DFT results

Crystal & Space group & Theory & Result \\
\hline
tetragonal Ta3Si & P4_2/n, #86 & DFT-PBEsol & unscreened plasma frequency 1.7 eV; vF,rms 0.18 ×10⁶ m/s; ω_log 15 meV; ħω̄_2 18 meV; product λ⟨ω²⟩ of electron-phonon coupling strength and mean-square phonon energy 120 meV²; phonon energy at 50% of the integrated e-ph coupling strength λ 14 meV \\
hexagonal Ca2Ni12P7 & P-6, #174 & DFT-r2SCAN & unscreened plasma frequency 2.5 eV; vF,rms 0.21 ×10⁶ m/s; electronic density of states N(EF) for both spin directions 0.71 per eV per atom; electron-phonon coupling strength 0.51; λtr 0.53; phonon energy at which the cumulative transport electron-phonon coupling reaches half its total 17 meV \\
monoclinic Ba3Ge2N2 & P2_1/m, #11 & DFT-r2SCAN & unscreened plasma frequency 2.0 eV; vF,rms 0.45 ×10⁶ m/s; ω_log 17 meV; ħω̄_2 30 meV; product λ⟨ω²⟩ of electron-phonon coupling strength and mean-square phonon energy 210 meV²; phonon energy at 50% of the integrated e-ph coupling strength λ 14 meV \\
ScMg2Rh3 & P-3m1 & DFT-r2SCAN & plasma energy ħω_p along a 6.1 eV; plasma frequency ωp along c 5.9 eV \\
CsCl-type ZrOs & - & DFT-r2SCAN & unscreened plasma frequency 4.8 eV; vF,rms 0.93 ×10⁶ m/s; electronic density of states N(EF) for both spin directions 0.18 per eV per atom; electron-phonon coupling strength 0.11; λtr 0.10; phonon energy at which the cumulative transport electron-phonon coupling reaches half its total 20 meV \\
orthorhombic La2Mg4RhAg & Amm2, #38 & DFT-r2SCAN & unscreened plasma frequency 3.0 eV; vF,rms 0.40 ×10⁶ m/s; electronic density of states N(EF) for both spin directions 0.52 per eV per atom; electron-phonon coupling strength 0.36; λtr 0.37; phonon energy at which the cumulative transport electron-phonon coupling reaches half its total 9.1 meV \\
orthorhombic Sr3In11 & Immm, #71 & DFT-r2SCAN & unscreened plasma frequency 4.3 eV; vF,rms 0.75 ×10⁶ m/s; ω_log 7.0 meV; ħω̄_2 9.1 meV; product λ⟨ω²⟩ of electron-phonon coupling strength and mean-square phonon energy 48 meV²; phonon energy at 50% of the integrated e-ph coupling strength λ 6.9 meV \\
orthorhombic SrNiGe & Pnma, #62 & DFT-r2SCAN & unscreened plasma frequency 2.5 eV; vF,rms 0.31 ×10⁶ m/s; electronic density of states N(EF) for both spin directions 0.54 per eV per atom; electron-phonon coupling strength 0.33; λtr 0.32; phonon energy at which the cumulative transport electron-phonon coupling reaches half its total 12 meV \\
Pd4Se & P-421c & DFT-r2SCAN & unscreened plasma frequency 2.6 eV; vF,rms 0.31 ×10⁶ m/s; ω_log 12 meV; ħω̄_2 14 meV; product λ⟨ω²⟩ of electron-phonon coupling strength and mean-square phonon energy 60 meV²; phonon energy at 50% of the integrated e-ph coupling strength λ 12 meV \\
hexagonal WRh3 & P6_3/mmc, #194 & PBEsol + spin-orbit coupling & plasma energy ħω_p along a 4.3 eV; plasma frequency ωp along c 4.7 eV \\
antiperovskite Fe3PtN & - & DFT-PBEsol & ħω_p (majority spin) 3.5 eV; majority-spin electronic density of states N_↑(EF) 0.17 per eV per atom; EPC constant λ (majority spin) 0.43; transport e-ph coupling strength of majority-spin electrons 0.46; ħω_p (minority spin) 2.5 eV; minority-spin electronic density of states N_↓(EF) 0.55 per eV per atom \\